Calculated properties

Ca₆Sb₂PS [P2₁/c, no. 14]
functional: r2SCAN+rVV10
net spin moment (with spin-orbit coupling): 1.00 μB per formula unit

LaIrZnAl [R3m, no. 160]
functional: r2SCAN
net spin moment (with spin-orbit coupling): 0.19 μB per formula unit

SrCa₂SnN [P4/mmm, no. 123]
functional: r2SCAN+rVV10
net spin moment (with spin-orbit coupling): 0.33 μB per formula unit

Ti₃WAl [C2/m, no. 12]
functional: r2SCAN
net spin moment (with spin-orbit coupling): 1.04 μB per formula unit

Sc₅GaSb₂ [I4/mcm, no. 140]
functional: r2SCAN
net spin moment (with spin-orbit coupling): 4.05 μB per formula unit

La8CoIr3 [R-3m]
functional: r2SCAN+rVV10
net spin moment (with spin-orbit coupling): 1.17 μB per formula unit

Rb₄U₃O₁₀ [Cmmm, no. 65]
functional: r2SCAN+U
net spin moment (with spin-orbit coupling): 0.94 μB per formula unit

Fe₅Sb(PO₄)₆ [P1, no. 1]
functional: r2SCAN+U
net spin moment (with spin-orbit coupling): 3.00 μB per formula unit

Y₄IrAl₃ [Pmm2, no. 25]
functional: r2SCAN
net spin moment (with spin-orbit coupling): 0.38 μB per formula unit

TaCoGa [P-62m, no. 189]
functional: r2SCAN
net spin moment (with spin-orbit coupling): 0.98 μB per formula unit

Ni3Sb [Pm-3m]
functional: r2SCAN
net spin moment (with spin-orbit coupling): 0.27 μB per formula unit

eta-W₃Co₃N
functional: r2SCAN
net spin moment (with spin-orbit coupling): 5.39 μB per formula unit

Mn8PoO16 [P-1]
functional: r2SCAN+U
net spin moment (with spin-orbit coupling): 26.04 μB per formula unit

Pd₁₂Au₃Bi [P4/mmm, no. 123]
functional: r2SCAN
net spin moment (with spin-orbit coupling): 1.21 μB per formula unit

V5Mo4Au [P4/mmm]
functional: r2SCAN
net spin moment (with spin-orbit coupling): 1.98 μB per formula unit

Ti₅Sn₂Sb [Pbam, no. 55]
functional: r2SCAN
net spin moment (with spin-orbit coupling): 1.16 μB per formula unit

Tl2MgNp3O12 [C2/m]
functional: r2SCAN
net spin moment (with spin-orbit coupling): 0.95 μB per formula unit

Co₂₁Sn₂B₆ [Fm-3m, no. 225]
functional: r2SCAN
net spin moment (with spin-orbit coupling): 25.61 μB per formula unit

WNi14Cu [P4/mmm]
functional: r2SCAN
net spin moment (with spin-orbit coupling): 7.10 μB per formula unit

HfCr3Ge2 [P63/mmc]
functional: r2SCAN
net spin moment (with spin-orbit coupling): 2.01 μB per formula unit

GaNb₄Te₈ [R3m, no. 160]
functional: r2SCAN+rVV10
net spin moment (with spin-orbit coupling): 0.99 μB per formula unit

Zr₈Co₂IrCu [C222, no. 21]
functional: r2SCAN
net spin moment (with spin-orbit coupling): 0.46 μB per formula unit

Na₃Np₃GeS₈ [R-3m, no. 166]
functional: r2SCAN
net spin moment (with spin-orbit coupling): 9.61 μB per formula unit

La₆InSn₂ [P-62m, no. 189]
functional: r2SCAN
net spin moment (with spin-orbit coupling): 5.00 μB per formula unit